Calculated properties

Q: What does r2SCAN give for AsHfOs (space group P-62m)?
A: The ΔE$_{hull}$ is 147 meV atom⁻¹, the E$_{coh}$ is 6.40 eV per atom, the DOS at the Fermi level is 0.62 per eV per atom, the γ$_{band}$ is 4.38 mJ/(mol K²), the theoretical density is 15.11 g/cm^3 and the SOC-corrected formation energy is -0.609 eV per atom.

Task: estimate the r2SCAN result for Ti3PdPt2 (space group Cmmm).
Answer: ΔE$_{hull}$ 22 meV atom⁻¹, E$_{coh}$ 5.77 eV per atom, DOS at the Fermi level 0.66 per eV per atom, γ$_{band}$ 9.30 mJ/(mol K²), theoretical density 11.51 g/cm^3 and SOC-corrected formation energy -0.843 eV per atom